Simulation summary

Crystal	Space group	Case	Theory	Result
Y<sub>6</sub>CS<sub>5</sub>	C2/m	-	r²SCAN	principal EFG component V<sub>zz</sub> at the C site 0.03 ×10²¹ V/m²
YPtCuAl2	I4mm	-	r²SCAN	K<sub>0</sub> 117 GPa
CaAlF5	P21/c	(10-4) surface, ending in 2 F over CaAlF	r²SCAN	surface formation energy 0.58 J m-2
Ni3Cu13	Amm2	-	r²SCAN	ΔE<sub>f</sub> 0.03 eV per atom
GaZnAsS	R3m	-	r²SCAN	main Raman peak position 202 cm⁻¹; integrated intensity of the strongest Raman line as a percentage of the total 33; Raman efficiency of the strongest peak 530 ×10⁻⁹ per cm per sr; sum of the scattering efficiencies of all Raman lines 1600 ×10⁻⁹ per cm per sr; ⟨ε<sub>∞</sub>⟩ 7.95
AgNb<sub>3</sub>	P4/nmm	-	PET-OMat-S (machine-learned potential)	ΔE<sub>f</sub> 0.09 eV per atom
NbTaHf	P3m1	-	r²SCAN	elastic stiffness c13 103.2 GPa; elastic stiffness c33 241.2 GPa; elastic stiffness c44 51.47 GPa; polycrystalline Poisson's ratio ν (Hill average) 0.363; polycrystalline longitudinal sound velocity 4.072 km/s; polycrystalline transverse sound velocity 1.886 km/s
ThTlLiCl<sub>6</sub>	P-31c	-	r2SCAN+rVV10	electron density-of-states effective mass 26 m_e; effective conduction band density of states (300 K) 3.3e+21 cm⁻³; energy separation between the two lowest conduction bands 0.00 eV; m<sub>h</sub>* 0.96 m_e; valence band DOS mass 0.93 m_e; N<sub>v</sub> at room temperature 2.2e+19 cm⁻³
Zr<sub>3</sub>ScP<sub>4</sub>	P2/c	-	r²SCAN	position of the reflectivity dip 600 nm; R at the reflectance dip 33 %
Zr<sub>3</sub>O	Imma	(121)-oriented surface	r²SCAN	surface formation energy 2.02 J m-2
Ba2Au2In	C2/c	-	r²SCAN	partial DOS of Ba 5d states at E<sub>F</sub> per eV and Ba atom 0.66; partial DOS of Au 5d states at E<sub>F</sub> per eV and Au atom 0.079; partial DOS of In 5s states at E<sub>F</sub> per eV and In atom 0.037; partial DOS of In 5p states at E<sub>F</sub> per eV and In atom 1.07
InSbS3	Cmc21	-	vdW-DF3-opt2	calculated minimum direct band gap 1.142 eV